DFT results

GaHf₂Sb₃ [P4̄m2]
functional: HISS
wavenumber of the lowest-lying optical phonon at the Brillouin zone centre (negative if imaginary): 80.01 1/cm

As₂BaO₄ [R3̄m]
functional: r2SCAN+D3(BJ)
remark: doubtful: two programs disagree under rVV10
wavenumber of the lowest-lying optical phonon at the Brillouin zone centre (negative if imaginary): -144.5 1/cm

InAl2As3 [Imm2], +2% uniaxial strain along [001], other dimensions held
functional: GGA-PBEsol
wavenumber of the lowest-lying optical phonon at the Brillouin zone centre (negative if imaginary): 66.15 1/cm

NaPSe₂ [R3̄m]
functional: GGA-PBEsol
remark: doubtful
wavenumber of the lowest-lying optical phonon at the Brillouin zone centre (negative if imaginary): 93.59 1/cm
average electronic part of the relative permittivity: 17.16
directionally averaged long-wavelength refractive index: 4.142